* Pd5Pt4Al4 (space group I4/m): r2SCAN meta-GGA shear modulus G 54.5 GPa, E 149 GPa, Poisson ratio 0.37, calculated density 12.5 g/cm^3, inverse volume compressibility 193 GPa, universal anisotropy index (5G_V/GR + KV/KR − 6) 0.17